DFT results

hexagonal CaCu₂Ge (space group P6₃/mmc, hexagonal) was studied in r2SCAN meta-GGA, where its width of hyperbolic range equals 0.29 eV and its mean interband ε2 from 800 to 2500 nm equals 16. MnCo2 (space group I4/mmm) was studied in r2SCAN meta-GGA, where its width of hyperbolic range equals 0.00 eV and its mean interband ε2 from 800 to 2500 nm equals 30.